Calculated properties

Calculations on orthorhombic PtSi with PBEsol yield a cell volume V of 119.1 Å³ and a number of atoms in the cell of 8.
Calculations on Li2ScGaTe4 in I-4 with LDA yield a unit cell volume of 481.2 Å³, a number of formula units Z of 2 and a volume per atom of 30.07 Å³.
Calculations on Al₄IrCo₃ in Pmmm, no. 47 with HSE06 yield a conventional cell volume (8 atoms) of 94.03 Å³.
With MACE-MPA-0 (machine-learned potential), we obtain for Al₂MnNb in Imm2, no. 44 a cell volume V (8 atoms) of 114.5 Å³ and a volume per atom of 14.31 Å³.
Calculations on CaNb4Se8 in C2/m with r2SCAN yield a conventional cell volume of 634.9 Å³, a number of formula units Z of 2 and a volume per atom of 24.42 Å³.
With PBE0, we obtain for defect chalcopyrite Ga₂CdS₄ in I-4, no. 82 a cell volume V (Z = 2) of 322.1 Å³ and a volume per atom of 23.01 Å³.
Calculations on La12Ni23Rh36Be in P-6m2 with PBEsol yield a volume of the conventional unit cell of 1126 Å³ and a number of atoms in the cell of 72.
Calculations on matlockite-type SrFCl with SevenNet-0 (machine-learned potential) yield a unit cell volume of 122.3 Å³ and a number of atoms in the cell of 6.
Calculations on GeSi₅ in Cmc2₁, no. 36 with PBEsol yield a unit cell volume of 527.2 Å³ and a number of atoms in the cell of 24.
With BLYP, we obtain for TlIrZrMg in F-43m, no. 216 a cell volume of 313.9 Å³ and a number of atoms in the cell of 16.
With r2SCAN, we obtain for CaMnAs2 in Imm2 a volume of the unit cell (16 atoms) of 340.0 Å³ and a volume per atom of 21.25 Å³.
With r2SCAN, we obtain for FeMn₅Ti₆ in Immm, no. 71 a unit cell volume of 330.0 Å³, a number of atoms in the cell of 24 and a volume per atom of 13.75 Å³.
Calculations on In₄ZnSb₄S in R3m, no. 160 with rev-vdW-DF2 yield a cell volume V (hexagonal axes, Z = 3) of 1008 Å³.
Calculations on Sc2IrAgAl4 in Amm2 with PBEsol yield a cell volume V of 276.5 Å³ and a number of atoms in the cell of 16.
Calculations on K2V3O8 in P4bm with HSE06 yield a conventional cell volume of 426.7 Å³ and a number of formula units Z of 2.
With PBEsol, we obtain for BiTlLi₂Br₆ in R-3, no. 148 a unit cell volume (hexagonal axes) of 970.7 Å³ and a number of atoms in the cell of 30.